Simulation summary

DFT-r2SCAN gives YAgSn3 (Pbcm) an Y 4d projected DOS at the Fermi level (states/eV per Y atom) of 0.61, an Ag 4d projected DOS at the Fermi level (states/eV per Ag atom) of 0.068, a Sn 5s projected DOS at the Fermi level (states/eV per Sn atom) of 0.041 and a Sn 5p projected DOS at the Fermi level (states/eV per Sn atom) of 0.41.

DFT-r2SCAN predicts that ScNiGe2 (Immm) has a Sc 3d projected DOS at the Fermi level (states/eV per Sc atom) of 0.64, a Ni 3d projected DOS at the Fermi level (states/eV per Ni atom) of 0.34, a Ge 4s projected DOS at the Fermi level (states/eV per Ge atom) of 0.034 and a Ge 4p projected DOS at the Fermi level (states/eV per Ge atom) of 0.21.

DFT-r2SCAN predicts that Nb2BeGe (P2_1/m) has a Nb 4d projected DOS at the Fermi level (states/eV per Nb atom) of 0.39, a Ge 4s projected DOS at the Fermi level (states/eV per Ge atom) of 0.003 and a Ge 4p projected DOS at the Fermi level (states/eV per Ge atom) of 0.038.

DFT-r2SCAN gives Nb2Ni9Au (P4/mmm) a Nb 4d projected DOS at the Fermi level (states/eV per Nb atom) of 0.20, a Ni 3d projected DOS at the Fermi level (states/eV per Ni atom) of 0.23 and an Au 5d projected DOS at the Fermi level (states/eV per Au atom) of 0.22.

r2SCAN+rVV10 gives BiSn3Te6 (P2_1/m) a Bi 6s projected DOS at the Fermi level (states/eV per Bi atom) of 0.028, a Bi 6p projected DOS at the Fermi level (states/eV per Bi atom) of 0.072, a Sn 5s projected DOS at the Fermi level (states/eV per Sn atom) of 0.17, a Sn 5p projected DOS at the Fermi level (states/eV per Sn atom) of 0.048, a Te 5s projected DOS at the Fermi level (states/eV per Te atom) of 0.006 and a Te 5p projected DOS at the Fermi level (states/eV per Te atom) of 0.26.

DFT-r2SCAN gives Fe4Pd15Bi (P4/mmm) a Fe 3d projected DOS at the Fermi level (states/eV per Fe atom) of 0.44, a Pd 4d projected DOS at the Fermi level (states/eV per Pd atom) of 0.33, a Bi 6s projected DOS at the Fermi level (states/eV per Bi atom) of 0.018 and a Bi 6p projected DOS at the Fermi level (states/eV per Bi atom) of 0.40.

r2SCAN+rVV10 gives Ba2RhSbN (P4/mmm) a Ba 5d projected DOS at the Fermi level (states/eV per Ba atom) of 0.14, a Rh 4d projected DOS at the Fermi level (states/eV per Rh atom) of 0.55, a Sb 5s projected DOS at the Fermi level (states/eV per Sb atom) of 0.016, a Sb 5p projected DOS at the Fermi level (states/eV per Sb atom) of 0.62 and a N 2p projected DOS at the Fermi level (states/eV per N atom) of 0.32.

DFT-r2SCAN predicts that ZrPd6Ag (P4/mmm) has a Zr 4d projected DOS at the Fermi level (states/eV per Zr atom) of 0.62, a Pd 4d projected DOS at the Fermi level (states/eV per Pd atom) of 0.72 and an Ag 4d projected DOS at the Fermi level (states/eV per Ag atom) of 0.13.

DFT-r2SCAN gives cesium-intercalated graphite (CsC8) (P6_222) a C 2p projected DOS at the Fermi level (states/eV per C atom) of 0.16.

DFT-r2SCAN gives YPt3Al9 (R32) an Y 4d projected DOS at the Fermi level (states/eV per Y atom) of 0.33, a Pt 5d projected DOS at the Fermi level (states/eV per Pt atom) of 0.069 and an Al 3p projected DOS at the Fermi level (states/eV per Al atom) of 0.11.

DFT-r2SCAN predicts that Sc4Rh2PtAu (R-3m) has a Sc 3d projected DOS at the Fermi level (states/eV per Sc atom) of 0.47, a Rh 4d projected DOS at the Fermi level (states/eV per Rh atom) of 0.40, a Pt 5d projected DOS at the Fermi level (states/eV per Pt atom) of 0.19 and an Au 5d projected DOS at the Fermi level (states/eV per Au atom) of 0.14.

DFT-r2SCAN predicts that Rh2IrAl3 (P4/mmm) has a Rh 4d projected DOS at the Fermi level (states/eV per Rh atom) of 0.32, an Ir 5d projected DOS at the Fermi level (states/eV per Ir atom) of 0.18 and an Al 3p projected DOS at the Fermi level (states/eV per Al atom) of 0.11.

DFT-r2SCAN predicts that Zr4ZnGa (P4/mcc) has a Zr 4d projected DOS at the Fermi level (states/eV per Zr atom) of 1.16, a Zn 3d projected DOS at the Fermi level (states/eV per Zn atom) of 0.017, a Ga 4s projected DOS at the Fermi level (states/eV per Ga atom) of 0.059 and a Ga 4p projected DOS at the Fermi level (states/eV per Ga atom) of 0.35.

DFT-r2SCAN gives Ni3Cu (Pm-3m) a Ni 3d projected DOS at the Fermi level (states/eV per Ni atom) of 0.90 and a Cu 3d projected DOS at the Fermi level (states/eV per Cu atom) of 0.23.

r2SCAN+rVV10 predicts that Hg2CdTe2Se (Cmc2_1) has a Hg 5d projected DOS at the Fermi level (states/eV per Hg atom) of 0.00, a Cd 4d projected DOS at the Fermi level (states/eV per Cd atom) of 0.00, a Te 5s projected DOS at the Fermi level (states/eV per Te atom) of 0.00, a Te 5p projected DOS at the Fermi level (states/eV per Te atom) of 0.003 and a Se 4p projected DOS at the Fermi level (states/eV per Se atom) of 0.002.

DFT-r2SCAN gives Sc3Zn2In3 (P-62m) a Sc 3d projected DOS at the Fermi level (states/eV per Sc atom) of 1.14, a Zn 3d projected DOS at the Fermi level (states/eV per Zn atom) of 0.020, an In 5s projected DOS at the Fermi level (states/eV per In atom) of 0.022 and an In 5p projected DOS at the Fermi level (states/eV per In atom) of 0.25.

DFT-r2SCAN predicts that La2Au4Ga3Sn (P-4m2) has a Sn 5p projected DOS at the Fermi level (states/eV per Sn atom) of 0.31.

DFT-r2SCAN gives Ba2Al4Ge3Si (P-4m2) a Ba 5d projected DOS at the Fermi level (states/eV per Ba atom) of 0.35, an Al 3p projected DOS at the Fermi level (states/eV per Al atom) of 0.28, a Ge 4s projected DOS at the Fermi level (states/eV per Ge atom) of 0.053, a Ge 4p projected DOS at the Fermi level (states/eV per Ge atom) of 0.17 and a Si 3p projected DOS at the Fermi level (states/eV per Si atom) of 0.34.

DFT-r2SCAN gives HfZr2Pt (P4/mmm) a Hf 5d projected DOS at the Fermi level (states/eV per Hf atom) of 0.68, a Zr 4d projected DOS at the Fermi level (states/eV per Zr atom) of 1.03 and a Pt 5d projected DOS at the Fermi level (states/eV per Pt atom) of 0.21.

DFT-r2SCAN predicts that ScTiAg4 (P4/mmm) has a Sc 3d projected DOS at the Fermi level (states/eV per Sc atom) of 0.41, a Ti 3d projected DOS at the Fermi level (states/eV per Ti atom) of 1.00 and an Ag 4d projected DOS at the Fermi level (states/eV per Ag atom) of 0.025.

DFT-r2SCAN gives Y2FeIr4Ge3 (P-4m2) an Y 4d projected DOS at the Fermi level (states/eV per Y atom) of 0.65, a Fe 3d projected DOS at the Fermi level (states/eV per Fe atom) of 0.52, an Ir 5d projected DOS at the Fermi level (states/eV per Ir atom) of 0.33, a Ge 4s projected DOS at the Fermi level (states/eV per Ge atom) of 0.038 and a Ge 4p projected DOS at the Fermi level (states/eV per Ge atom) of 0.33.

DFT-r2SCAN gives Ca2La (Cmcm) a Ca 3d projected DOS at the Fermi level (states/eV per Ca atom) of 0.42, a La 5d projected DOS at the Fermi level (states/eV per La atom) of 0.99 and a La 4f projected DOS at the Fermi level (states/eV per La atom) of 0.087.

DFT-r2SCAN predicts that Mg3RhCu2In3 (P-62m) has a Rh 4d projected DOS at the Fermi level (states/eV per Rh atom) of 0.45, a Cu 3d projected DOS at the Fermi level (states/eV per Cu atom) of 0.082, an In 5s projected DOS at the Fermi level (states/eV per In atom) of 0.11 and an In 5p projected DOS at the Fermi level (states/eV per In atom) of 0.42.

r2SCAN+rVV10 gives Rb3CrNp3Se8 (R-3m) a Cr 3d projected DOS at the Fermi level (states/eV per Cr atom) of 0.011, a Np 6d projected DOS at the Fermi level (states/eV per Np atom) of 0.073, a Np 5f projected DOS at the Fermi level (states/eV per Np atom) of 0.61 and a Se 4p projected DOS at the Fermi level (states/eV per Se atom) of 0.067.

DFT-r2SCAN gives HfTi2InB (P4/mmm) a Hf 5d projected DOS at the Fermi level (states/eV per Hf atom) of 0.32, a Ti 3d projected DOS at the Fermi level (states/eV per Ti atom) of 0.47, an In 5s projected DOS at the Fermi level (states/eV per In atom) of 0.00, an In 5p projected DOS at the Fermi level (states/eV per In atom) of 0.008 and a B 2p projected DOS at the Fermi level (states/eV per B atom) of 0.032.

DFT-r2SCAN predicts that Mg3Ag2Ga4Al2 (P-3m1) has an Ag 4d projected DOS at the Fermi level (states/eV per Ag atom) of 0.044, a Ga 4s projected DOS at the Fermi level (states/eV per Ga atom) of 0.043, a Ga 4p projected DOS at the Fermi level (states/eV per Ga atom) of 0.32 and an Al 3p projected DOS at the Fermi level (states/eV per Al atom) of 0.12.

DFT-r2SCAN gives Sr2NiPd4As3 (P-4m2) a Sr 4d projected DOS at the Fermi level (states/eV per Sr atom) of 0.33, a Ni 3d projected DOS at the Fermi level (states/eV per Ni atom) of 1.21, a Pd 4d projected DOS at the Fermi level (states/eV per Pd atom) of 0.39, an As 4s projected DOS at the Fermi level (states/eV per As atom) of 0.036 and an As 4p projected DOS at the Fermi level (states/eV per As atom) of 0.55.

DFT-r2SCAN predicts that Ni9Ge2As (P4/mmm) has a Ni 3d projected DOS at the Fermi level (states/eV per Ni atom) of 0.41, a Ge 4s projected DOS at the Fermi level (states/eV per Ge atom) of 0.005, a Ge 4p projected DOS at the Fermi level (states/eV per Ge atom) of 0.14, an As 4s projected DOS at the Fermi level (states/eV per As atom) of 0.013 and an As 4p projected DOS at the Fermi level (states/eV per As atom) of 0.33.

DFT-r2SCAN predicts that BaCu4Ga4 (I4/m) has a Ba 5d projected DOS at the Fermi level (states/eV per Ba atom) of 0.47, a Cu 3d projected DOS at the Fermi level (states/eV per Cu atom) of 0.039, a Ga 4s projected DOS at the Fermi level (states/eV per Ga atom) of 0.033 and a Ga 4p projected DOS at the Fermi level (states/eV per Ga atom) of 0.14.

DFT-r2SCAN predicts that VMo14Cr (P4/mmm) has a V 3d projected DOS at the Fermi level (states/eV per V atom) of 0.61, a Mo 4d projected DOS at the Fermi level (states/eV per Mo atom) of 0.38 and a Cr 3d projected DOS at the Fermi level (states/eV per Cr atom) of 0.72.

DFT-r2SCAN predicts that Y4ScRh5 (P4/mmm) has an Y 4d projected DOS at the Fermi level (states/eV per Y atom) of 0.29, a Sc 3d projected DOS at the Fermi level (states/eV per Sc atom) of 0.30 and a Rh 4d projected DOS at the Fermi level (states/eV per Rh atom) of 0.38.

DFT-r2SCAN predicts that TaW7 (R-3m) has a Ta 5d projected DOS at the Fermi level (states/eV per Ta atom) of 0.30 and a W 5d projected DOS at the Fermi level (states/eV per W atom) of 0.27.